First-principles data

Ca2Rh3PdAs4 (P-4m2, tetragonal) | DFT-r2SCAN | principal EFG component V_zz at the Ca site: -0.26 ×10²¹ V/m² | EFG asymmetry parameter η at the Ca site: 0.45 | Ca quadrupolar coupling constant C_Q (absolute value): 0.253 MHz | highest nuclear quadrupole resonance frequency of calcium: 0.053 MHz
Sr2LaRhO6 (P21/c) | DFT-r2SCAN | Drude plasma energy ħΩ_p: 1.10 eV | square root of the mean-square Fermi velocity: 1.39 ×10⁵ m/s | product of electrical resistivity ρ and carrier mean free path λ: 61.9 ×10⁻¹⁶ Ω m² | ω_p,min: 0.93 eV | largest intraband plasma frequency: 1.24 eV | ρ_0λ along the best axis: 49.6 ×10⁻¹⁶ Ω m²